Simulation summary

[rev-vdW-DF2] PbGeSSe (space group Pm): cell volume = 201.2 Å³, number of formula units Z = 2
[WC] BeZnSe₂ (space group P3m1): volume of the conventional unit cell (Z = 1) = 78.55 Å³
[DFT (r2SCAN)] lambda-PrBO₃: volume of the unit cell (Z = 4) = 239.8 Å³
[DFT (PBE)] rock-salt AgBr (space group Fm-3m): unit cell volume (Z = 4) = 199.3 Å³
[rVV10] Ag₂HgSnS₂Te₂ (space group Fmm2): unit cell volume = 970.4 Å³, number of formula units Z = 4, volume per atom = 30.32 Å³
[DFT (PBE)] TaCrP₂ (space group Imm2): cell volume (8 atoms) = 114.8 Å³
[r2SCAN+rVV10] Y2Te2S (space group R-3m): unit cell volume (hexagonal axes) = 457.6 Å³, number of formula units Z = 3
[PET-OMat-S (machine-learned potential)] PtNiCu (space group P3m1): unit cell volume (Z = 1) = 39.00 Å³, volume per atom = 13.00 Å³
[hybrid DFT (HSE06)] Sc4Sb2PS (space group Cmmm): volume of the unit cell = 351.1 Å³, number of formula units Z = 2
[DFT (PBEsol)] La2ScGaC (space group P4/mmm): unit cell volume (Z = 1) = 119.1 Å³
[Stillinger-Weber (force field)] Cd₄SSeTe₂ (space group Pm): cell volume V = 239.4 Å³, number of formula units Z = 1
[DFT (r2SCAN)] ScHf₅Nb₂Mn₁₁ (space group Pm): unit-cell volume (Z = 1) = 310.8 Å³
[DFT (r2SCAN)] Ni₂Al₃ (space group I4/mmm): volume of the conventional unit cell (10 atoms) = 124.7 Å³
[DFT (r2SCAN)] CeSnS4 (space group P4/mmm): volume of the conventional unit cell (6 atoms) = 137.8 Å³, volume per atom = 22.97 Å³
[HSE12] Zr₂RuGe₂ (space group P4/mbm): unit cell volume (10 atoms) = 172.3 Å³, volume per atom = 17.23 Å³
[rVV10] HfSnS4 (space group C2/m) (remark: doubtful: it relaxed to a cell whose proportions differ from the given one's by over 8%): conventional cell volume (12 atoms) = 283.9 Å³